Within r2SCANh, calcium selenite (P2₁/c) is found to have a unit cell volume (20 atoms) of 281.4 Å³ and a volume per atom of 14.07 Å³.
Within PBEsol, KSrIrWO₆ (F-43m) is found to have a unit cell volume (Z = 4) of 483.2 Å³.
Within SevenNet-l3i5 (machine-learned potential), Rb₂KAuO (P4/mmm) is found to have a unit cell volume of 167.6 Å³, a number of formula units Z of 1 and a volume per atom of 33.52 Å³.
2H-aluminum nitride was studied in r2SCAN+rVV10, where its unit cell volume (4 atoms) equals 41.48 Å³.
gahnite (zinc aluminate) was studied in r2SCAN, where its unit cell volume equals 527.5 Å³ and its number of formula units Z equals 8.
CaSnN₂ (R-3m) was studied in r2SCANh, where its unit cell volume (hexagonal axes) equals 155.3 Å³ and its number of atoms in the cell equals 12.
NaPt3In5Ga (P-3m1) was studied in r2SCAN+rVV10, where its unit cell volume (Z = 2) equals 453.6 Å³.
Fe2CoNi (Cm) was studied in PBE, where its unit cell volume (8 atoms) equals 90.74 Å³.
Within r2SCAN, SrPdPt2Ge2 (P-3m1) is found to have a unit cell volume (Z = 1) of 115.9 Å³.
Pt₂Nb₇N₆ (R3m) was studied in r2SCAN, where its unit cell volume (hexagonal axes) equals 537.8 Å³ and its number of atoms in the cell equals 45.
Hg2TeS (P-4m2) was studied in PET-OMAD-S (machine-learned potential), where its unit cell volume equals 119.2 Å³ and its number of formula units Z equals 1.
Within r2SCAN+rVV10, K₂Ag (P6₃/mmc) is found to have a unit cell volume (6 atoms) of 303.1 Å³.
Within r2SCAN, Nb₁₆Sn₅C₁₂ (P-6m2) is found to have a unit cell volume (Z = 1) of 458.4 Å³.
Within SevenNet-l3i5 (machine-learned potential), Rb2RuBr6 (Fm-3m) is found to have a unit cell volume (Z = 4) of 1232 Å³.
Within PBEsol, Ti₂CuPt₂ (Fmm2) is found to have a unit cell volume of 287.6 Å³, a number of atoms in the cell of 20 and a volume per atom of 14.38 Å³.
t-lanthanum niobate was studied in r2SCAN, where its unit cell volume (Z = 4) equals 339.8 Å³.
ThCu2Sn2 (P4/nmm) was studied in PET-OMat-S (machine-learned potential), where its unit cell volume equals 210.3 Å³ and its number of formula units Z equals 2.
Within r2SCAN, WNi₁₂Ge₃ (P4/mmm) is found to have a unit cell volume of 179.2 Å³ and a number of formula units Z of 1.
LiNi4Zn8 (I4/mmm) was studied in r2SCAN, where its unit cell volume equals 348.7 Å³ and its number of atoms in the cell equals 26.
Ge₅C (P3m1) was studied in r2SCAN, where its unit cell volume equals 115.2 Å³ and its number of formula units Z equals 1.
AlB2-type calcium disilicide was studied in MACE-MPA-0 (machine-learned potential), where its unit cell volume equals 61.04 Å³, its number of atoms in the cell equals 3 and its volume per atom equals 20.35 Å³.
BaPt₄Ga (F-43m) was studied in optB86b-vdW, where its unit cell volume (24 atoms) equals 463.7 Å³.
AgHg2GaSeS3 (Cm) was studied in PET-OMat-S (machine-learned potential), where its unit cell volume (16 atoms) equals 406.0 Å³.
Within r2SCANh, potassium nonahydridorhenate (P-62m) is found to have a unit cell volume (Z = 3) of 431.6 Å³.